Computed values

r²SCAN run on Mg2Sr2ON2 (R-3m) finished: unit cell volume (hexagonal axes) = 317.9 Å³, number of formula units Z = 3
SevenNet-0 (machine-learned potential) run on FeMo (Pm-3m) finished: unit cell volume (Z = 1) = 26.54 Å³, volume per atom = 13.27 Å³
MACE-MPA-0 (machine-learned potential) run on Sn2RbKO3 (R-3m) finished: unit cell volume (hexagonal axes) = 500.0 Å³, number of atoms in the cell = 21, volume per atom = 23.81 Å³
GGA-PBEsol run on GaInBi2O6 (P-6m2) finished: unit cell volume = 143.5 Å³, number of formula units Z = 1
Stillinger-Weber (force field) run on CdZnS2 (P63mc) finished: unit cell volume = 177.2 Å³, number of formula units Z = 2
WC run on SnNi2La2SiN2 (P4mm) finished: unit cell volume = 132.0 Å³, number of formula units Z = 1
r2SCAN+rVV10 run on InKGe2Cl8 (P-1) finished: unit cell volume = 325.9 Å³, number of formula units Z = 1, volume per atom = 27.16 Å³
rMS-RPBEl run on rock-salt SnSe (Fm-3m) finished: unit cell volume (8 atoms) = 219.0 Å³
GGA-PBEsol run on WTa3Si2C6 (P3m1) finished: unit cell volume = 150.5 Å³, number of atoms in the cell = 12
r²SCAN run on MnCN2 (P63/mmc) (remark: not the ground state) finished: unit cell volume (8 atoms) = 92.48 Å³
r2SCAN+rVV10 run on NbGaCoS4 (Pc) finished: unit cell volume (28 atoms) = 535.6 Å³
GGA-PBEsol run on Cd4S3O (Pm-3m) finished: unit cell volume (Z = 1) = 144.7 Å³
r2SCAN+U+rVV10 run on Ag6NiBr12 (R-3) finished: unit cell volume (hexagonal axes, Z = 3) = 1489 Å³, volume per atom = 26.12 Å³
GFN1-xTB (tight binding) run on α-GaN finished: unit cell volume (4 atoms) = 51.83 Å³
r²SCAN run on Hf2CoCu3Al2 (P3m1) finished: unit cell volume (Z = 1) = 117.9 Å³, volume per atom = 14.74 Å³
r2SCAN+U run on RuNiCa2O6 (C2/m) finished: unit cell volume = 225.6 Å³, number of formula units Z = 2
GGA-PBEsol run on Sn2Ni3Sb2 (C2/m) finished: unit cell volume = 248.8 Å³, number of formula units Z = 2
GGA-PBE run on SrBaOI2 (Ima2) finished: unit cell volume (Z = 4) = 707.9 Å³, volume per atom = 35.39 Å³
vdW-DF-C09 run on SiS2 (Pnnm) finished: unit cell volume = 102.1 Å³, number of formula units Z = 2, volume per atom = 17.02 Å³
r²SCAN run on NaMg3H2As3O12 (C2/c) finished: unit cell volume = 918.1 Å³, number of formula units Z = 4
r2SCAN+rVV10 run on TlAg3ZrSe4 (P-43m) finished: unit cell volume = 265.6 Å³, number of formula units Z = 1, volume per atom = 29.51 Å³
SevenNet-0 (machine-learned potential) run on YMnAs2 (P4/nmm) finished: unit cell volume (8 atoms) = 152.1 Å³, volume per atom = 19.02 Å³
HSE run on SnS2 (I-42d) finished: unit cell volume (Z = 4) = 356.6 Å³
r2SCAN+rVV10 run on Th6GdPb4LiCl36 (P1) finished: unit cell volume (Z = 1) = 1459 Å³
HSE run on Mg2HgS3 (Cm) finished: unit cell volume = 285.1 Å³, number of atoms in the cell = 12
GGA-PBEsol run on MnCd2S3 (P63mc) (remark: not the ground state) finished: unit cell volume = 281.5 Å³, number of formula units Z = 2
r²SCAN run on NiW3 (Pm-3m) finished: unit cell volume (4 atoms) = 57.74 Å³
r²SCAN run on Sc2ZnGa (Fm-3m) finished: unit cell volume (16 atoms) = 295.5 Å³
vdW-DF-cx run on Nb2Ta2ZrN5 (R-3m) finished: unit cell volume (hexagonal axes) = 327.2 Å³, number of formula units Z = 3, volume per atom = 10.91 Å³
LDA run on HfSi2GeO8 (Cmm2) finished: unit cell volume = 220.9 Å³, number of formula units Z = 2
r²SCAN run on YLa3S4 (C2/m) finished: unit cell volume (Z = 2) = 389.9 Å³
rev-vdW-DF2 run on Sb4Se3Te3 (P2/m) finished: unit cell volume = 300.2 Å³, number of formula units Z = 1